Calculated properties

- cubic Li2AgSn intermetallic (space group No. 225): rev-vdW-DF2 unit cell volume 281.6 Å³, number of formula units Z 4
- tetragonal Au2AsBi (space group No. 122): DFT-r2SCAN cell volume V 398.8 Å³, number of atoms in the cell 16
- hexagonal Y10Bi3Te3 (yttrium bismuth telluride) (space group No. 189): r2SCAN+rVV10 conventional cell volume (16 atoms) 445.3 Å³, volume per atom 27.83 Å³
- rhombohedral AuScS2 (gold scandium sulfide) (space group No. 166): DFT-HSE06 cell volume (hexagonal axes) 275.9 Å³, number of atoms in the cell 12
- PtMoSe4 (space group C2/m): GFN1-xTB (tight binding) (remark: doubtful: it relaxed to a cell whose proportions differ from the given one's by over 8%) unit cell volume (Z = 2) 235.3 Å³
- RbNaBr2 (space group P4/nmm): DFT-PBEsol unit-cell volume (8 atoms) 289.4 Å³, volume per atom 36.18 Å³
- tetragonal NiPdSi2 (nickel palladium silicide) (space group No. 99): AM05 unit cell volume 50.35 Å³, number of atoms in the cell 4
- cubic Ag12InAu3 intermetallic (space group No. 229): DFT-PBEsol cell volume 542.0 Å³, number of formula units Z 2
- orthorhombic HfNbPt2Ge2 (hafnium niobium platinum germanide) (space group No. 31): DFT-PBEsol volume of the conventional unit cell 193.5 Å³, number of atoms in the cell 12
- Eu2PdCuP2 (space group P-6m2): HISS unit cell volume 124.9 Å³, number of formula units Z 1
- orthorhombic RbSnBr3 (rubidium tin bromide) (space group No. 74): r2SCAN+rVV10 unit-cell volume 735.4 Å³, number of atoms in the cell 20
- NaLiWO4 (space group Imma): DFT-PBE unit cell volume (28 atoms) 357.8 Å³